DFT results

According to a learned potential, (Al2O3)0.389(SiO2)0.431(MgO)0.181 glass has a density of 2.656 g/cm³, a number density of 79.048 atoms/nm³ and a mean coordination of the cations of 4.287.
According to HSE06, oxygen interstitial at the interface between type-A CoSi2(111) and Si(111) (1.95×10¹⁴ per cm²) (remark: a lone dopant may differ; an idealized interface; the same calculation in r2SCAN failed its lab check) has an electron barrier of 0.21 eV and a hole barrier of 0.95 eV.
At the r²SCAN level, WNi2Ir [I-4m2, tetragonal] shows an absorption of a small sphere in water (400 to 700 nm) of 6.8 μm²/μm³ and an absorption of a small sphere in water (700 to 1350 nm) of 3.3 μm²/μm³.
At the r²SCAN level, chalcopyrite AgGaS2 [I-42d, tetragonal] (+3% uniaxial strain along [100], other dimensions held) shows a calculated band gap of 1.46 eV. As measured, unstrained AgGaS2 (chalcopyrite, I-42d) has a band gap of 2.68 eV.
At the HSE06 level, C28H30N4O4 [P-1] shows a calculated least direct gap of 3.54 eV and a calculated band gap with spin-orbit coupling of 3.54 eV.
At the HSEsol level, the (010) NaO surface [Immm, orthorhombic] (12.1 Å film) shows a calculated band gap of 3.00 eV.
According to HSE06, CaAc2RhO6 [P21/c] has a calculated band gap of 1.68 eV.
At the r²SCAN level, SrAg6Zn2 [P4/mmm, tetragonal] shows a mean Bader charge (Sr) of 1.38 e, a mean Bader charge (Ag) of -0.17 e and a mean Bader charge (Zn) of -0.19 e.